Computed values

r2SCAN run on W5RuPt4 (space group P4/mmm, No. 123) finished: E_f = -0.1 eV per atom
r2SCAN run on Sc12MgCo5 (space group Immm) finished: partial DOS of Sc 3d states at E_F per eV and Sc atom = 0.78, partial DOS of Co 3d states at E_F per eV and Co atom = 0.43
r2SCAN run on Ti6ZnSb (space group Pm-3, No. 200) finished: electron occupation of the 5p subshell per antimony atom = 3.8, occupied Sb 5p band centre relative to E_F = -4.17 eV
r2SCAN run on In4Sn3O12 (space group P1) finished: electron Fröhlich coupling constant = 1.22, electron polaron binding energy E_p = 69 meV, e⁻ polaron eff. mass = 0.25 m₀, ⟨ħω_LO⟩ = 56 meV